Simulation summary

We ran r2SCAN on CrMnS₄Zn in Imma, No. 74 and found that its partial DOS of Zn 3d states at EF per eV and Zn atom is 0.010, its partial DOS of Mn 3d states at EF per eV and Mn atom is 0.58, its partial DOS of Cr 3d states at EF per eV and Cr atom is 0.091 and its partial DOS of S 3p states at EF per eV and S atom is 0.27.
When TiCuGeSi in P4/nmm is calculated with HSE06, the softest optical mode frequency at q = 0 (negative if unstable) is 100.7 cm^-1.
When ZrNiAg2 in Cmcm is calculated with r2SCAN, the average volume per atom is 17 Å³ per atom.
When Fe₄Si₇Zr₄ in I4/mmm, No. 139 is calculated with r2SCAN, the shear modulus is 116 GPa, the modulus of elasticity is 280 GPa, the Poisson's ratio is 0.21, the ρ is 6.06 g cm⁻³, the bulk modulus (K) is 158 GPa and the Ranganathan–Ostoja-Starzewski anisotropy index is 0.12.
We ran r2SCAN on F₁₂PdRb₂Zn₃ in R3̄m, No. 166 and found that its density-of-states mass of conduction electrons is 17 m_0, its effective density of states in the conduction band at 300 K is 1.8e+21 cm^-3, its gap to the next-higher conduction band is 0.00 eV, its mh is 1.6 m_0, its hole DOS mass mdh is 3.7 m_0 and its valence band effective density of states Nv at 300 K is 1.8e+20 cm^-3.
We ran strained cells' stresses (r2SCAN+U) on In₂Ni₂O₇ in Fd3̄m, No. 227 (temperature: 900, bands: hse06, carriers: electrons, doping: 19) and found that its longitudinal (P-wave) modulus fed into AMSET is 390 GPa.
We ran r2SCAN+U and HSE06 on O₆ScV₂ in Cm, No. 8 and found that its static dielectric constant ε0 is 16.
We ran rev-vdW-DF2 on HI₂Sm in P6₃/mmc, No. 194 (remark: 4f moments left out) and found that its net magnetic moment per unit area of a freestanding monolayer is 0 μB per nm².
We ran r2SCAN on Al₃NiPtRhZr₃ in P6̄, No. 174 and found that its Zr 4d electron count per atom (filled states) is 3.0, its centroid of the occupied Zr 4d PDOS (EF = 0) is -2.55 eV, its Ni 3d electron count per atom (filled states) is 8.9, its centroid of the occupied Ni 3d PDOS (EF = 0) is -2.27 eV, its Rh 4d electron count per atom (filled states) is 8.3 and its centroid of the occupied Rh 4d PDOS (EF = 0) is -3.18 eV.
We ran r2SCAN+rVV10 on BeBr₆Mg₂ in C2/c, No. 15 and found that its closest Be–Br contact distance is 2.19 angstrom and its closest Mg–Br contact distance is 2.49 angstrom.
We ran r2SCAN on InNi₄Pt in F4̄3m, No. 216 and found that its mean combined spin moment of each Ni atom and the polarization it induces is 0.43 μB.
We ran revTPSS on FeCo3Al2 in P4/mmm and found that its largest atomic magnetic moment is 2.84 μB, its saturation magnetization is 0.89 T, its Fermi-level spin polarization magnitude is 78 % and its magnetic energy difference ΔE = E_other − EFM (lowest-energy other order) is 21 meV per magnetic atom.
When BaYAuSe3 in Cmcm is calculated with r2SCAN with spin–orbit coupling, the Seebeck tensor component Saa at 900 K without doping is -156 μV/K, the Seebeck coefficient Sb of the undoped material at 900 K is -194 μV/K and the undoped c-axis Seebeck coefficient at 900 K is 366 μV/K.
When IrLa₃O₇ in Cmcm, No. 63 is calculated with r2SCAN, the O 2p electron count per atom (filled states) is 4.8 and the occupied O 2p band center relative to the valence band maximum is -3.07 eV.
When substitutional Sb paired with substitutional Bi in c-elemental silicon is calculated with HSE06, the complex binding energy (Fermi level at the valence band maximum, energy cost of separating the pair) is -0.50 eV, the complex binding energy (Fermi level in the middle of the gap, energy cost of separating the pair) is -0.50 eV, the complex binding energy (Fermi level at the conduction band minimum, energy cost of separating the pair) is 0.09 eV and the complex binding energy (neutral pair from neutral constituents, energy cost of separating the pair) is 0.09 eV.
We ran r2SCAN+U on CuMgO₆Pt₂ in Cmmm, No. 65 and found that its principal EFG component Vzz at the Cu site is 1.34 ×10²¹ V/m², its η of the EFG at Cu is 0.91, its magnitude of CQ(Cu) is 7.15 MHz, its highest nuclear quadrupole resonance frequency of copper is 4.03 MHz, its principal EFG component Vzz at the Mg site is 2.28 ×10²¹ V/m² and its η of the EFG at Mg is 0.26.
When As₂K₂Ni in Cmcm, No. 63 (at 300 K) is calculated with r2SCAN+rVV10, the lattice thermal conductivity is 1.1 W/(m K), the isotope-pure lattice thermal conductivity (LTC) is 1.1 W/(m K), the phonon thermal conductivity κph in grains of size 100 nm is 0.90 W/(m K), the lattice heat diffusivity is 0.73 mm²/s, the isochoric volumetric heat capacity is 1.55 MJ/(m³ K) and the Cv-weighted anharmonic phonon linewidth as % of frequency is 4.1.
When Cl₇STa₃ in Cm, No. 8 is calculated with r2SCAN+rVV10, the distance to the convex hull is 0.0 meV atom⁻¹, the atomisation energy per atom is 4.96 eV/atom, the ρ is 5.68 g cm⁻³ and the formation energy E_f calculated with spin–orbit coupling (SOC) is -1.568 eV/atom.
We ran r2SCAN with spin–orbit coupling on AlCuPt₂ in P4/mmm, No. 123 (remark: The undoped crystal's own electrons and holes change the coefficient by 10 μV/K or more up to 10²¹ per cm³ at 300 K, up to 10²¹ at 600 K and up to 10²¹ at 900 K, and the second set's often at heavier doping and lower temperature too. Those values hang on the overlap, and on giving electrons and holes the same relaxation time) and found that its Seebeck tensor component Saa at 300 K without doping is 9 μV/K, its Seebeck tensor component Saa at 600 K without doping is 17 μV/K, its Seebeck tensor component Saa at 900 K without doping is 22 μV/K, its undoped c-axis Seebeck coefficient at 300 K is 2 μV/K, its undoped c-axis Seebeck coefficient at 600 K is 3 μV/K and its undoped c-axis Seebeck coefficient at 900 K is 3 μV/K.
We ran r2SCAN+rVV10 on a film of cubic Mo₃Ga(100) on tetragonal Ba₂OTe(001), coincidence cell 2 and found that its minimum atom–atom distance between film and substrate is 2.82 angstrom and its interface dipole potential is 1.98 eV.
We ran vdW-DF2 on H₂Mg₇O₁₆Si₄ in C2, No. 5 (remark: in the model cell's axes, which needn't be the real crystal's) and found that its elastic stiffness coefficient c11 is 233 GPa, its elastic stiffness coefficient c12 is 55.8 GPa, its elastic stiffness coefficient c13 is 74.0 GPa, its elastic stiffness coefficient c33 is 261 GPa, its elastic stiffness coefficient c44 is 80.1 GPa and its elastic stiffness coefficient c66 is 77.7 GPa.
We ran r2SCAN on Al₃NiY₁₀ in P6₃/mmc, No. 194 and found that its magnetic moment per atom is 0.2 μ_B/atom.
When AlB3N3P in Amm2 is calculated with AM05, the density of states within about 0.2 eV of the Fermi energy is 0.156 states/eV per atom.
When BeCu₂SnTe₄ in I4̄, No. 82 is calculated with HSE06+D3, the theoretical direct band gap is 1.20 eV, the ρ is 6.17 g cm⁻³ and the signed distance to the hull of all other phases (positive above) is -1 meV atom⁻¹.
When a Co₂NbZr(101̄) slab in P2₁/m, No. 11 (Co termination above Zr) is calculated with r2SCAN, the magnetic moment within the atomic spheres of the uppermost Co atoms is 1.43 μB.
When Cs6Ni5F16 in Cmce is calculated with r2SCAN+U, the distance to the convex hull is 3 meV atom⁻¹ and the ρ is 4.80 g cm⁻³.
We ran HSE06 on Li2ZnSiSe2S2 in C2 and found that its theoretical direct gap Eg,dir is 4.130 eV, its harmonic mean of the directional hole effective masses is 0.922 m_0, its GH is 21.33 GPa, its Hill Young's modulus EH is 54.86 GPa, its Voigt-Reuss-Hill Poisson ratio ν_VRH is 0.286 and its vL (polycrystal) is 4.684 km s⁻¹.
We ran r2SCAN+U on CuMgO₄Rh in Imma, No. 74 and found that its average volume per atom is 11 Å³ per atom.
When YMnInBr6 in P-31c is calculated with r2SCAN+U+rVV10, the formation energy per atom is -1.5 eV/atom.
When CuV₂O₆ (copper(II) metavanadate) in P1̄, No. 2 is calculated with r2SCAN+U, the ρ is 3.96 g cm⁻³ and the signed distance to the hull of all other phases (positive above) is -3 meV atom⁻¹.
When BaO₆Os₂ in P3̄1m, No. 162 is calculated with r2SCAN, the largest spin magnetic moment in an atom-centered sphere is 1.16 μB.
When Li on Cd's site in Cd3SiO5 in P4/nmm (site 4d at 0 0 0) is calculated with r2SCAN with HSE06 band edges (remark: further charges may be stable), the zero-phonon line for electron capture in charge state 0 is 1.55 eV, the reorganization energy for electron capture by the q = 0 defect is 1.14 eV, the average vibrational quantum for electron capture by a centre of charge 0 is 35 meV, the S (Huang–Rhys, lower bound) for e⁻ capture at q = 0 is 32.3 and the classical electron capture barrier ΔEb (initial charge 0) is 0.04 eV.